Q: What does vdW-DF3-opt2 give for orthorhombic WTe2?
A: The mass density is 9.39 g/cc, the ΔE vs. competing phases is -68 meV/atom and the D(EF) is 0.20 per eV per atom.
Experimentally, WTe2 (Pmn21) has a density of 9.43 g/cm³ (orthorhombic, 298 K).

Q: What does r2SCAN give for Y12Cu6Sn (space group Im-3)?
A: The density of electronic states at εF is 0.75 per eV per atom.

Q: What does r2SCAN give for Zr2WO12P2 (space group Pbcn)?
A: The VB1–VB2 splitting is 0.00 eV.

Task: estimate the r2SCAN result for Ti3TaSi2Ge2 (space group Pmm2).
Answer: lattice parameter along the a axis 3.632 Å, b lattice parameter 4.549 Å and lattice parameter c 7.495 Å

Task: estimate the r2SCAN result for La8Si5As (space group I-4).
Answer: unscreened intraband plasma energy 1.37 eV, energy of the lowest-lying plasmon 13.08 eV, solar absorptance at zero transmittance 53 %, visible light transmittance of a 10 nm film 31 %, spectral extent of optical hyperbolicity 0.00 eV and mean interband ε″ (800–2500 nm) 22

Task: estimate the r2SCAN result for WVNb6 (space group Amm2).
Answer: density of electronic states at εF 0.97 per eV per atom

Q: What does r2SCAN give for Ag6ScSi2 (space group P4/mmm)?
A: The plasma frequency ωp is 5.04 eV, the √⟨v_F²⟩ is 7.03 ×10⁵ m/s, the ρλ is 14.4 ×10⁻¹⁶ Ω m², the ħω_p,min is 4.86 eV, the maximum plasma energy ħω_p is 5.38 eV and the figure of merit ρλ along the optimal transport axis is 13.4 ×10⁻¹⁶ Ω m².

Q: What does MACE-MPA-0 (machine-learned potential) give for RbZn4P3 (space group R-3m) (remark: without LO-TO splitting)?
A: The maximum zone-center phonon frequency (no LO-TO splitting) is 314 cm^-1.

Task: estimate the r2SCAN result for PtCa2Si2 (space group C2/m).
Answer: Re(ε) at 633 nm -0.65 and imaginary part of the dielectric function at 633 nm 14

Task: estimate the r2SCAN result for triclinic SmBO3.
Answer: B–O nearest-neighbor distance 1.35 Å and Sm–O nearest-neighbor distance 2.29 Å

Q: What does r2SCAN+U give for Cu2O5S (space group Pnnm)?
A: The ⟨V_Bader⟩(Cu) is 10.6 Å^3, the ⟨V_Bader⟩(S) is 3.5 Å^3 and the ⟨V_Bader⟩(O) is 14.2 Å^3.

Q: What does r2SCAN+U give for CoLa3O6 (space group Cmc21)?
A: The volume per atom is 15.8 Å^3/atom.